First-principles data

Q: What does r2SCAN give for L-Mg2NF?
A: The percent change of axes for 1 percent of volume (a) is 0.21 and the percent change of axes for 1 percent of volume (c) is 0.59.

Task: estimate the r2SCAN result for CaGe3 [I4/mmm] (remark: In frozen waves, with the same functional and other k-points, the mode nearest to the one at 25 cm⁻¹ lies at 45, so that frequency is doubtful).
Answer: percent change of axes for 1 percent of volume (a) 0.34 and percent change of axes for 1 percent of volume (c) 0.33

Task: estimate the r2SCAN result for Ca3RuO6 [R-3].
Answer: percent change of axes for 1 percent of volume (a) 0.28 and percent change of axes for 1 percent of volume (c) 0.43